* LiIn4F5 in I4/m: DFT-r2SCAN formation energy -2.06 eV per atom
* CsAuI2 in Pa-3, no spin: DFT-PBE formation energy -0.86 eV per atom
* NiRhH2 in C2/m: DFT-PBEsol formation energy -0.07 eV per atom
* BaPt2Zn3 in P6/mmm: DFT-r2SCAN formation energy -0.60 eV per atom
* Ti4Ga2C3 in R-3m: DFT-r2SCAN formation energy -0.82 eV per atom
* antimony monoiodide (SbI) in C2/m: rev-vdW-DF2 formation energy -0.19 eV per atom
* Ca2WO5 in P2_1/c: DFT-HSE06 formation energy -2.74 eV per atom
* Ta3AsSe3 in P6_3/m: DFT-PBEsol formation energy -0.76 eV per atom